{"formula": "NiAu", "sg": "P4/nmm", "xc": "DFT-r2SCAN", "(ρλ)_max (worst transport axis) [×10⁻¹⁶ Ω m²]": 12.2}
{"formula": "a-SiO0.8N0.8 on a GaN substrate", "xc": "r2SCAN with hybrid band edges", "remark": "a learned potential made the glass", "valence band offset (VBO, barrier for holes) [eV]": 0.06}
{"formula": "BeSnAsP", "sg": "Cc", "case": "evaluated at temperature T = 300 K", "xc": "DFT-r2SCAN", "median MFP of heat-carrying phonons [nm]": 460, "median group velocity of heat-carrying phonons [km/s]": 2.7, "median phonon scattering time for heat-carrying modes [ps]": 140}
{"formula": "Si5GeS12", "sg": "C2", "xc": "DFT-r2SCAN", "remark": "doubtful: two programs disagree under PBEsol", "lattice constant b [Å]": 7.774}
{"formula": "sulphuric acid (H2SO4)", "sg": "C2/c", "xc": "r2SCAN+D3(BJ)", "lowest zone-centre optic mode frequency (negative when imaginary) [cm-1]": 55.01}
{"formula": "germanium (Ge)", "case": "fluorine hopping between interstitial positions, diamond-cubic, 1- charge state", "xc": "RPA+ on HSE06's orbitals", "remark": "not checked against measurements", "migration energy for three-dimensional diffusion [eV]": 0.68}
{"formula": "Ru5Rh", "sg": "P-6m2", "xc": "DFT-PBEsol", "DOS near EF (about ±0.2 eV) [states/eV per atom]": 0.873}
{"formula": "C8H2CdCl2O4", "sg": "P2_1/c", "xc": "r2SCAN+rVV10", "occupation n_4d per Cd atom": 10, "barycentre of the filled part of the Cd 4d band referenced to the valence band edge Ev [eV]": -6.29, "occupation n_1s per H atom": 0.7, "barycentre of the filled part of the H 1s band referenced to the valence band edge Ev [eV]": -5.66, "occupation n_2p per C atom": 2.5, "barycentre of the filled part of the C 2p band referenced to the valence band edge Ev [eV]": -5.06}
{"formula": "CaZnP2O7", "sg": "P2_1/c", "xc": "r2SCAN + SOC", "spin splitting of the valence band [meV]": 0.00, "linear-in-k valence-band spin-splitting parameter [eV Å]": 0.00, "conduction band spin-splitting energy [meV]": 0.00, "spin-splitting strength α in the conduction band [eV Å]": 0.00}
{"formula": "ZrPd14Au", "sg": "P4/mmm", "xc": "DFT-r2SCAN", "(ρλ)_max (worst transport axis) [×10⁻¹⁶ Ω m²]": 13.0}
{"formula": "Na3Lu(PO4)2", "sg": "Pnnm", "xc": "r2SCAN0, of the electrons alone, at long wavelengths", "birefringence δ": 0.024, "refractive index": 1.577}
{"formula": "LiCu2Si", "sg": "Fm-3m", "xc": "DFT-r2SCAN", "remark": "metallic, and in good metals electrons carry most of the heat", "electronic thermal conductivity from the Wiedemann–Franz law at 300 K [W m-1 K-1]": 140, "B/G": 1.85, "compressional wave velocity [km/s]": 5.88, "S-wave velocity VS [km/s]": 3.30, "mean sound speed [km/s]": 3.67, "characteristic Debye temperature Θ [K]": 483, "minimum lattice thermal conductivity κ_min [W m-1 K-1]": 1.4}
{"formula": "BaTaV2O8", "sg": "P1", "xc": "r2SCAN+U", "energy above the hull (EAH) [meV per atom]": 70, "mass density [g/cm3]": 4.65, "SOC-corrected formation energy [eV per atom]": -2.849}
{"formula": "NbW7", "sg": "P4/mmm", "xc": "DFT-r2SCAN", "Nb 4d PDOS at EF (states/eV/Nb atom)": 0.28, "W 5d PDOS at EF (states/eV/W atom)": 0.26}
{"formula": "Cs4Ge3Br10", "sg": "I4/mmm", "xc": "DFT-HSE06", "computed band gap Eg [eV]": 1.26}
{"formula": "Nb2PSe10", "sg": "P2_12_12", "xc": "r2SCAN+rVV10", "formation energy from the elements [eV per atom]": -0.51}